## MgZr2Zn6 (P6/mmm, No. 191)
r2SCAN results
E_above_hull: 54 meV per atom
E_coh: 2.70 eV/atom
D(EF): 0.35 per eV per atom
γ_band: 7.47 mJ/(mol K²)
mass per unit volume: 6.54 g/cc

## Sc5HfZn4 (P4/mmm)
r2SCAN results
E_above_hull: 27 meV per atom
E_coh: 3.55 eV/atom
D(EF): 0.82 per eV per atom
γ_band: 19.3 mJ/(mol K²)
mass per unit volume: 5.68 g/cc
ΔHf (incl. SOC): -0.308 eV/atom

## MnCu3 (Pm-3m)
r2SCAN, quasi-harmonic to first order, at constant pressure, with the electrons' part, if any results
heat capacity at constant pressure at 300 K (r2SCAN): 98.4 J/(mol K)

## Ca4N2S (Cmcm, No. 63)
r2SCAN results
heat capacity Cv at 50 K: 23.8 J/(mol K)
heat capacity Cv at 100 K: 76.3 J/(mol K)
heat capacity Cv at 200 K: 133.0 J/(mol K)
heat capacity Cv at 298 K: 153.3 J/(mol K)
heat capacity Cv at 600 K: 168.7 J/(mol K)
heat capacity Cv at 1000 K: 172.2 J/(mol K)

## CoCuAl2 (Cmme, No. 67), lattice fixed to that of IrCuAl2
PBEsol+DMFT results
electronic heat capacity coefficient: 1.348 mJ/(mol K²)

## YFe3 (P63/mmc, No. 194)
r2SCAN results
heat capacity Cv at 50 K: 23.2 J/(mol K)
heat capacity Cv at 100 K: 62.0 J/(mol K)
heat capacity Cv at 200 K: 87.6 J/(mol K)
heat capacity Cv at 298 K: 94.0 J/(mol K)
heat capacity Cv at 600 K: 98.4 J/(mol K)
heat capacity Cv at 1000 K: 99.2 J/(mol K)

## Cr2Ta2C3 (C2/m, No. 12), (010)-plane biaxial strain: +1%
PBEsol+DMFT results
electronic heat capacity coefficient: 9.590 mJ/(mol K²)

## B2 ScRh
r2SCAN results
λe-ph: 0.06
proportion of the total e-ph coupling strength λ carried by the three lowest-lying branches: 44 %
superconducting critical temperature Tc: 0.00 K
anisotropic superconducting transition temperature: 0.00 K
phonon-enhanced Sommerfeld coefficient: 1.3 mJ/(K² mol of formula units)
spin-summed Fermi-level DOS: 0.26 per eV per atom
experimental value: Sommerfeld coefficient = 1.57 mJ/(mol K²) (CsCl type)

## SrMnCoP2 (I-4m2, No. 119)
PBEsol+DMFT results
electronic heat capacity coefficient: 7.305 mJ/(mol K²)

## Mg2SnGeAs4 (I-4, No. 82)
r2SCAN results
linear CTE α_avg (300 K): 4.825 10⁻⁶/K
average Grüneisen parameter at 300 K: 0.559
heat capacity at 300 K under constant pressure: 185.44 J/(mol K)
standard entropy at 298.15 K: 265.68 J/(mol K)

## ScTaCN (P4/nmm, No. 129)
a learned potential, harmonic, on a structure that the potential relaxed and DFT didn't results
edge ratio ν_high/ν_low of the lowest-lying vibrational band gap predicted by an ML potential (1 for a gapless spectrum): 1.06
zero-point energy from a machine-learned potential: 73.4 meV per atom
MLIP vibrational entropy S_vib at 298 K: 67.2 J/(mol K)

## delafossite CuRhO2, element: Cu
r2SCAN, harmonic, at constant volume results
r²SCAN-calculated harmonic lattice heat capacity Cv at 298 K: 74.4 J/(mol K)

## Ca3Au4In4 (Immm)
r2SCAN results
E_above_hull: 14 meV per atom
E_coh: 3.36 eV/atom
D(EF): 0.43 per eV per atom
γ_band: 11.1 mJ/(mol K²)
mass per unit volume: 8.67 g/cc
ΔHf (incl. SOC): -0.694 eV/atom

## Ti3In (Fm-3m), (110) surface, 4.6 Å film
PBEsol+DMFT results
electronic heat capacity coefficient: 18.216 mJ/(mol K²)

## AgZn4Al7 (P-3m1, No. 164)
r2SCAN results
E_above_hull: 37 meV per atom
E_coh: 2.80 eV/atom
D(EF): 0.31 per eV per atom
γ_band: 8.6 mJ/(mol K²)
mass per unit volume: 4.94 g/cc

## Li2UHf2Se6 (C2/m, No. 12)
r2SCAN results
E_above_hull: 45 meV per atom
E_coh: 4.83 eV/atom
D(EF): 0.30 per eV per atom
γ_band: 7.8 mJ/(mol K²)
mass per unit volume: 7.02 g/cc
ΔHf (incl. SOC): -1.505 eV/atom

## Ni3GeTe2 (P63/mmc, No. 194), 2D sheet, 1-layer
PBEsol+DMFT results
electronic heat capacity coefficient: 9.150 mJ/(mol K²)

## Na4Pu3ZrS8 (R-3m, No. 166)
r2SCAN results
E_above_hull: 15 meV per atom
E_coh: 4.59 eV/atom
D(EF): 0.51 per eV per atom
γ_band: 19.2 mJ/(mol K²)
mass per unit volume: 5.30 g/cc
ΔHf (incl. SOC): -1.860 eV/atom

## 1T-TiTe2 (P-3m1)
PBEsol+DMFT results
electronic heat capacity coefficient: 3.813 mJ/(mol K²)

## Zr3Ru4P4 (Immm, No. 71)
r2SCAN results
E_above_hull: 42 meV per atom
E_coh: 6.15 eV/atom
D(EF): 0.42 per eV per atom
γ_band: 10.8 mJ/(mol K²)
mass per unit volume: 8.05 g/cc

## LiCa4B3N6 (Im-3m, No. 229)
r2SCAN results
heat capacity Cv at 50 K: 27 J/(mol K)
heat capacity Cv at 100 K: 105 J/(mol K)
heat capacity Cv at 200 K: 204 J/(mol K)
heat capacity Cv at 298 K: 249 J/(mol K)
heat capacity Cv at 600 K: 305 J/(mol K)
heat capacity Cv at 1000 K: 329 J/(mol K)

## Ca5Cd3 (P4/mmm, No. 123)
r2SCAN results
E_above_hull: 3 meV per atom
E_coh: 1.99 eV/atom
D(EF): 0.76 per eV per atom
γ_band: 14.40 mJ/(mol K²)
mass per unit volume: 3.53 g/cc

## CaNiSi3 (Cmmm, No. 65)
PBEsol+DMFT results
electronic heat capacity coefficient: 3.770 mJ/(mol K²)

## Hf3Zr2Co2 (C2/m, No. 12)
r2SCAN results
E_above_hull: 69 meV per atom
E_coh: 5.88 eV/atom
D(EF): 0.84 per eV per atom
γ_band: 13.79 mJ/(mol K²)
mass per unit volume: 10.4 g/cc
ΔHf (incl. SOC): -0.187 eV/atom